compound; space group; functional; result
Ru3Pd; Pm-3m; DFT-PBE; "conventional cell volume 56.30 Å³; number of formula units Z 1"
Zn3Tl3AlGa2O12; Cm; DFT-PBE; conventional cell volume (Z = 2) 528.0 Å³
La2O3; R-3c; DFT-PBEsol; conventional cell volume (hexagonal axes, Z = 6) 514.2 Å³
ThRhAl; P-62m; DFT-r2SCAN; "conventional cell volume (Z = 3) 184.7 Å³; volume per atom 20.52 Å³"
ordered Ba0.5Sr0.5At2; Pm; DFT-r2SCAN; conventional cell volume (6 atoms) 299.5 Å³
ZrPdPt2; Cmcm; DFT-r2SCAN; conventional cell volume (Z = 8) 519.7 Å³
CoVS3; P21/m; DFT-r2SCAN; "conventional cell volume (Z = 2) 151.2 Å³; volume per atom 15.12 Å³"
HfZrNb2Sn2; Fmm2; DFT-r2SCAN; "conventional cell volume 505.7 Å³; number of formula units Z 4"